HSE06 gives the v(Bi) defect in BiCuO₂ (P2₁/m, no. 11) (remark: further charges may be stable) a transition level above valence band (-1/-2) of 0.35 eV, a transition level below conduction band (-1/-2) of 1.48 eV, a transition level above valence band (-2/-3) of 0.59 eV and a transition level below conduction band (-2/-3) of 1.24 eV. r2SCAN predicts that CaLaAl3O7 (P21) has a bulk over shear modulus of 2.13, a longitudinal sound speed of 7.02 km/s, a transverse sound speed of 3.77 km/s, a mean sound speed of 4.21 km/s, a Debye temperature of 532 K and a minimum lattice thermal conductivity of 1.5 W/(m K). r2SCAN gives Pd6SiSb2 (P-62m) a shear modulus of 28.5 GPa, a Young's modulus of 80.3 GPa, a Poisson ratio of 0.41, a density of 10.2 g/cm³, a hydrostatic bulk modulus of 137 GPa and a universal anisotropy index of 0.37. r²SCAN+rVV10 gives Co3AgAl4 (P3m1) (on the lattice of Co3CuAl4) a bulk modulus of 167 GPa. HSE06 predicts that SrCaYInTe₄ (P2/m, no. 10) has a calculated least direct gap of 1.67 eV. HSE06 gives the S(N)–Ti(Al) complex in wurtzite AlN (P6₃mc, no. 186) a binding energy (positive if they attract) (S_N(+1) + Ti_Al(+1) → S_N–Ti_Al(+2)) of -0.50 eV, a binding energy (positive if they attract) (S_N(+1) + Ti_Al(0) → S_N–Ti_Al(+1)) of 0.50 eV and a binding energy (positive if they attract) (S_N(+1) + Ti_Al(-1) → S_N–Ti_Al(0)) of 1.43 eV. r2SCAN gives Ca₂Ir₂ZnSn₃ (Cm, no. 8) an elastic constant (C44) of 68.9 GPa, an elastic constant (C55) of 39.8 GPa, an elastic constant (C66) of 31.8 GPa, an elastic constant (C15) of -1.5 GPa, an elastic constant (C25) of -1.6 GPa and an elastic constant (C35) of -5.3 GPa. r2SCAN gives SrRhTeO₆ (P3̄1c, no. 163) a formation energy of -1.62 eV per atom. r2SCAN gives SrBi₂TiO₆ (R3, no. 146) a spontaneous polarisation of 109 μC/cm², a switching barrier upper bound of 119 meV/atom, a polar well depth upper bound of -9.9 meV/atom, an ideal switching field upper bound of 46.0 MV/cm and a non-polar reference's energy above the crystal of -9.9 meV/atom. r2SCAN predicts that cubic Laves phase PrOs₂ has a density of 15.21 g/cm³, an energy above competing phases of 39 meV/atom and a states at Fermi level of 1.14 per eV per atom. r2SCAN gives La₄Ir₂Pd (C2/m, no. 12) a plasma frequency of 3.40 eV, a rms Fermi velocity of 4.02 ×10⁵ m/s, a resistivity times mean free path of 17.8 ×10⁻¹⁶ Ω m², a lowest plasma frequency of 3.10 eV, a highest plasma frequency of 3.78 eV and a resistivity times mean free path along best axis of 14.3 ×10⁻¹⁶ Ω m². PBEsol gives the (100) surface of CrAs₂ (C2/m, no. 12) (11.5 Å thick film) (remark: doubtful) a density of states within about 0.2 eV of the Fermi level of 0.529 states/eV per atom, a spin polarisation near the Fermi level of 6.53 % and a largest spin moment on one atom of 1.484 μB.